First-principles data

InGa4N3As2 [R3m] by MACE-MPA-0 (machine-learned potential) -> cell volume V (hexagonal axes) 508.7 Å³, number of formula units Z 3
cubic Cd3MgO4 [P-43m] by DFT-LDA -> volume of the unit cell (8 atoms) 116.6 Å³
triclinic Ga2SeS [P1] by DFT-LDA -> unit cell volume 267.4 Å³, number of atoms in the cell 12
triclinic AgCuGeS2Te [P1] by GGA-PBEsol -> volume of the unit cell (6 atoms) 133.3 Å³, volume per atom 22.22 Å³
monoclinic Ta2MgS6 [C2/m] by r²SCAN -> volume of the conventional unit cell 328.5 Å³, number of formula units Z 2
orthorhombic PdY2Ge [Amm2] by OFR2 -> unit cell volume 178.2 Å³, number of atoms in the cell 8, volume per atom 22.28 Å³
C6H5FN2 [P-1] by rVV10 -> unit cell volume 281.3 Å³, number of atoms in the cell 28
trigonal PtSnS4 [P-3m1] by PBE+D3(BJ) -> volume of the conventional unit cell 120.5 Å³, number of formula units Z 1